DFT results

Sr2GdIrO6 [C2/m]; DFT-r2SCAN; volume of the unit cell (Z = 2): 280.0 Å³
LiYVWO6 [P42/n]; r2SCAN+U; volume of the unit cell (Z = 4): 434.0 Å³; volume per atom: 10.85 Å³
MgYNO [Pmc2₁, no. 26]; DFT-PBEsol; volume of the unit cell: 113.6 Å³; number of formula units Z: 2; volume per atom: 14.21 Å³
RbZn4As3 [P4/mmm]; r2SCAN+rVV10; volume of the unit cell (Z = 1): 175.3 Å³
BaSr14Mg [Amm2]; DFT-r2SCAN; volume of the unit cell (Z = 2): 1747 Å³; volume per atom: 54.59 Å³
TiCo₄Ni₄ [I4/mmm, no. 139]; SevenNet-0 (machine-learned potential); volume of the unit cell: 198.4 Å³; number of atoms in the cell: 18; volume per atom: 11.02 Å³
α-stannous oxide; PBE+D3(BJ); volume of the unit cell: 69.95 Å³; number of formula units Z: 2
ZnFeInO₄ [P2₁/c, no. 14]; r2SCAN+U; volume of the unit cell: 332.9 Å³; number of formula units Z: 4
MgVI₄ [P2/m, no. 10]; r2SCAN+D3(BJ); volume of the unit cell (Z = 1): 199.5 Å³; volume per atom: 33.26 Å³
YbSi3 [I4/mmm]; DFT-r2SCAN; volume of the unit cell: 544.3 Å³; number of atoms in the cell: 32
thallium metavanadate [Pbcm, no. 57]; HSE06+D3; volume of the unit cell (20 atoms): 343.4 Å³
Zr₆CSb [R3̄, no. 148]; DFT-PBEsol; volume of the unit cell (hexagonal axes, Z = 3): 486.0 Å³
Cd₂SeTe [P4̄m2, no. 115]; bond-order (force field); volume of the unit cell (4 atoms): 122.5 Å³
Co₂Sn₃O₈ [R3̄m, no. 166]; PBE+U; volume of the unit cell (hexagonal axes): 518.3 Å³; number of formula units Z: 3
bismuth(III) oxide [P3̄m1, no. 164]; DFT-PBE; volume of the unit cell: 79.00 Å³; number of formula units Z: 1
Nb₂SnO₆ [C2/c, no. 15]; DFT-r2SCAN; volume of the unit cell (36 atoms): 469.0 Å³; volume per atom: 13.03 Å³
PdPtCuAl [Fmmm, no. 69]; PET-OMAD-S (machine-learned potential); volume of the unit cell (32 atoms): 432.1 Å³; volume per atom: 13.50 Å³
Ga2AlBP4 [P3m1]; DFT-HSE06; volume of the unit cell (Z = 1): 145.6 Å³
Pt₂CuAgBi₄ [P2/m, no. 10]; DFT-r2SCAN; volume of the unit cell: 187.6 Å³; number of formula units Z: 1
InBP₂ [P3m1, no. 156]; PET-OMat-S (machine-learned potential); volume of the unit cell: 72.47 Å³; number of atoms in the cell: 4; volume per atom: 18.12 Å³
cubic zirconium mononitride; revPBE; volume of the unit cell: 98.44 Å³; number of atoms in the cell: 8
Sr2ZnSe2F2 [P-4m2]; DFT (LDA); volume of the unit cell: 135.4 Å³; number of atoms in the cell: 7; volume per atom: 19.34 Å³
filled skutterudite LaFe₄Sb₁₂; vdW-DF-cx; volume of the unit cell (Z = 2): 749.0 Å³
Ti2NbV2Fe [C2/m]; DFT-PBEsol; volume of the unit cell (Z = 2): 175.8 Å³